When CaCuAg (Imma) is calculated with r2SCAN, the unit cell volume is 234.8 Å³ and the number of atoms in the cell is 12.
We ran PW91 on rocksalt ScN and found that its volume of the conventional unit cell (Z = 4) is 91.97 Å³.
We ran PBEsol on CaScIrPt (Amm2) and found that its unit cell volume is 151.2 Å³, its number of formula units Z is 2 and its volume per atom is 18.90 Å³.
We ran r2SCAN on Re2FeSn (F-43m) and found that its unit cell volume is 244.2 Å³ and its number of formula units Z is 4.
We ran BLYP on Si3Sn (C2/m) and found that its volume of the conventional unit cell is 403.6 Å³ and its number of formula units Z is 4.
We ran PBE on Pb2TaSnO6 (P4/mmm) and found that its cell volume V is 142.3 Å³ and its number of formula units Z is 1.
When In3AlP4 (I-42m) is calculated with PET-OMat-S (machine-learned potential), the unit-cell volume is 794.8 Å³ and the number of atoms in the cell is 32.
We ran PBEsol on MgZn3O4 (Cm) and found that its volume of the unit cell is 379.4 Å³ and its number of formula units Z is 4.